First-principles data

formula & space group & functional & result \\
\hline
o-SiP & - & vdW-DF-cx & volume of the conventional unit cell 967.2 Å³; number of atoms in the cell 48 \\
trigonal WTaSi$_2$C$_4$ & P3m1 & HSE06 hybrid DFT & volume of the conventional unit cell (8 atoms) 94.16 Å³ \\